Simulation summary

## VNiSi (space group Pnma)
DFT (r2SCAN) results
remark: may be too low, without LO-TO splitting
upper limit of the phonon spectrum: 435 cm^-1

## Cu2ZnSnSeS3 (space group P1)
DFT (r2SCAN) results
upper limit of the phonon spectrum: 346 cm^-1
zone-center wavenumber νLO of the highest longitudinal mode: 346 cm^-1
average phonon frequency: 183 cm^-1
Debye temperature ΘD based on the mean phonon frequency ⟨ω⟩: 351 K
largest phonon band gap: 24 cm^-1
ZPE: 34.1 meV/atom

## rhombohedral CsGeBr3
r2SCAN+rVV10 results
upper limit of the phonon spectrum: 213 cm^-1
zone-center wavenumber νLO of the highest longitudinal mode: 210 cm^-1
average phonon frequency: 83 cm^-1
Debye temperature ΘD based on the mean phonon frequency ⟨ω⟩: 159 K
largest phonon band gap: 8 cm^-1
ZPE: 15.4 meV/atom

## CaZn11 (space group I41/amd)
DFT (r2SCAN) results
upper limit of the phonon spectrum: 237 cm^-1
average phonon frequency: 140 cm^-1
Debye temperature ΘD based on the mean phonon frequency ⟨ω⟩: 269 K
largest phonon band gap: 0 cm^-1
ZPE: 26.1 meV/atom
isochoric specific heat capacity (298 K): 0.378 kJ/(kg K)

## Sr3Fe2(SeO3)6 (space group R-3c)
r2SCAN+U results
upper limit of the phonon spectrum: 866 cm^-1
zone-center wavenumber νLO of the highest longitudinal mode: 866 cm^-1
average phonon frequency: 346 cm^-1
Debye temperature ΘD based on the mean phonon frequency ⟨ω⟩: 664 K
largest phonon band gap: 108 cm^-1
ZPE: 64.3 meV/atom

## RbAgO (space group I4/mmm)
DFT (r2SCAN) results
upper limit of the phonon spectrum: 542 cm^-1
zone-center wavenumber νLO of the highest longitudinal mode: 542 cm^-1
average phonon frequency: 187 cm^-1
Debye temperature ΘD based on the mean phonon frequency ⟨ω⟩: 359 K
largest phonon band gap: 155 cm^-1
ZPE: 34.8 meV/atom

## calcite-type CoCO3
r2SCAN+U results
upper limit of the phonon spectrum: 1552 cm^-1
zone-center wavenumber νLO of the highest longitudinal mode: 1552 cm^-1
average phonon frequency: 571 cm^-1
Debye temperature ΘD based on the mean phonon frequency ⟨ω⟩: 1096 K
largest phonon band gap: 303 cm^-1
ZPE: 106.3 meV/atom

## CaFe3O5 (space group Cmcm)
r2SCAN+U results
upper limit of the phonon spectrum: 701 cm^-1
average phonon frequency: 327 cm^-1
Debye temperature ΘD based on the mean phonon frequency ⟨ω⟩: 627 K
largest phonon band gap: 0 cm^-1
ZPE: 60.8 meV/atom
isochoric specific heat capacity (298 K): 0.625 kJ/(kg K)